compound, symmetry, case, functional, remark, result
Hf3O8Sr2, C2/m, "point defect Tm_Sr, under the most favorable growth conditions for the defect", r²SCAN with HSE06 band edges, further charges may be stable, formation energy with Fermi level at valence band top (charge +1) -3.99 eV; formation energy with Fermi level at valence band top (charge 0) 1.21 eV
CaO8TeZr2, Cmmm, "point defect Zr_Ca, under the most favorable growth conditions for the defect", r²SCAN with HSE06 band edges, further charges may be stable, formation energy with Fermi level at valence band top (charge +2) -3.85 eV; formation energy with Fermi level at valence band top (charge +1) -1.09 eV; formation energy with Fermi level at valence band top (charge 0) 1.02 eV